Computed values

Calculations on Pd2SnSb (Pbcm) with r²SCAN yield an interband ε2 (0.5 eV) of 80, an interband ε2 (0.75 eV) of 47, an interband ε2 (1 eV) of 32, an interband ε2 (1.25 eV) of 26, an interband ε2 (1.5 eV) of 22 and an interband ε2 (2 eV) of 14.
With r²SCAN, we obtain for La4RuIn (F-43m) an interband ε2 (3 eV) of 14 and an interband ε2 (5 eV) of 6.2.
With r²SCAN, we obtain for La<sub>3</sub>Ni<sub>2</sub>Si<sub>7</sub> (Cmmm, orthorhombic) an interband ε2 (0.5 eV) of 59, an interband ε2 (0.75 eV) of 40, an interband ε2 (1 eV) of 34, an interband ε2 (1.25 eV) of 35, an interband ε2 (1.5 eV) of 32 and an interband ε2 (2 eV) of 23.
Calculations on ScGaAl (Pnma) with r²SCAN yield an interband ε2 (3 eV) of 19 and an interband ε2 (5 eV) of 12.